First-principles data

Cu3MgFe2O8 (C2/m), start: HSE06
functional: DFT (HSE06)
HSE06 band gap before the G0W0 quasiparticle correction: 0.90 eV